First-principles data

| Compound | Space group | System | Theory | Remark | Result |
|---|---|---|---|---|---|
| Sc<sub>4</sub>PSe<sub>2</sub>S | P2/m, No. 10 | - | DFT-r2SCAN | - | elastic constant (C11) 167 GPa; elastic constant (C12) 51.1 GPa; elastic constant (C13) 61.5 GPa; elastic constant (C22) 170 GPa; elastic constant (C23) 62.4 GPa; elastic constant (C33) 159 GPa |
| ZnS(110) (F-43m) covered by SiGe(110) (F-43m) | - | - | r2SCAN+rVV10 | - | work of separation 1.90 J/m²; shortest distance across 2.25 Å |
| SrAgGe3 | I4mm | - | DFT-r2SCAN | - | elastic constant (C11) 83.5 GPa; elastic constant (C12) 58.9 GPa; elastic constant (C13) 48.0 GPa; elastic constant (C33) 99.6 GPa; elastic constant (C44) 34.3 GPa; elastic constant (C66) 19.1 GPa |
| γ-palladium(II) chloride | - | - | r2SCAN+rVV10 and r2SCAN | - | electron Frohlich coupling 0.140; electron polaron binding 5.0 meV; electron polaron mass 0.66 m_e; hole Frohlich coupling 0.203; hole polaron binding 7.3 meV; hole polaron mass 1.6 m_e |
| chalcopyrite AuInTe<sub>2</sub> | - | - | r2SCAN+rVV10 | - | density 7.18 g/cm³; energy above competing phases 41 meV/atom; cohesive energy 3.11 eV/atom; states at Fermi level 0.00 per eV per atom |
| Li<sub>8</sub>LuScTi<sub>4</sub>Te<sub>13</sub> | P3m1, No. 156 | - | r2SCAN+DMFT at 600 K with a fixed double counting, paramagnetic | - | paramagnet's gap by DMFT 0.0 eV; largest instantaneous local moment along one axis by DMFT 1.78 μB; paramagnet's largest lasting local moment along one axis by DMFT 1.16 μB |
| MnSb<sub>4</sub>O<sub>12</sub> | P1, No. 1 | - | DFT-HSE06 | - | density 6.09 g/cm³; energy above competing phases 69 meV/atom |
| LiMo<sub>6</sub>Cl<sub>13</sub> | P-1, No. 2 | - | r2SCAN+U | - | bulk modulus 8 GPa |
| CdGeAsP | I2<sub>1</sub>2<sub>1</sub>2<sub>1</sub>, No. 24 | - | TPSSh | - | onset of strong absorption (10 per μm) 2.062 eV; reflectance at 589 nm 41.07 %; refractive index at 589 nm 4.488; extinction coefficient at 589 nm 0.589; refractive index at 193 nm 1.597; extinction coefficient at 193 nm 2.523 |
| Eu<sub>2</sub>Zn<sub>7</sub>Al | P-4m2, No. 115 | - | PBEsol+SOC | doubtful | density of states within about 0.2 eV of the Fermi level 1.303 states/eV per atom |
| TlPbCuSiO4 | P21/c | - | r2SCAN+U | - | volume 17 Å³/atom |
| Ag<sub>2</sub>MnCl<sub>6</sub> | P2<sub>1</sub>/c, No. 14 | - | r2SCAN+U | - | nearest neighbours (Mn–Cl) 2.31 Å; nearest neighbours (Ag–Cl) 2.52 Å |
| Hg3As4O12I2 | P-1 | - | r2SCAN+rVV10 | - | density 6.47 g/cm³; energy above competing phases 11 meV/atom; cohesive energy 3.49 eV/atom |
| Ba<sub>3</sub>Au<sub>2</sub>Zn<sub>2</sub>P<sub>4</sub> | P-3m1, No. 164 | biaxial ε<sub>∥</sub> = -1%, (0001) plane | DFT-r2SCAN | doubtful | energy relative to the unstrained cell 2.126 meV/atom |
| K<sub>3</sub>Ta(O<sub>2</sub>)<sub>4</sub> (potassium tetraperoxotantalate) | I-42m, No. 121 | - | DFT-r2SCAN | - | bulk over shear modulus 2.05; longitudinal sound speed 4.01 km/s; transverse sound speed 2.18 km/s; mean sound speed 2.43 km/s; Debye temperature 294 K; minimum lattice thermal conductivity 0.77 W/(m K) |
| CuAlTe<sub>2</sub> (copper aluminum ditelluride) | Pm, No. 6 | - | rVV10 | - | hole mass (harmonic mean over directions) 0.297 m_e; shear modulus (Hill average) 12.51 GPa; Young's modulus (Hill average) 32.30 GPa; Poisson's ratio (Hill average) 0.291 |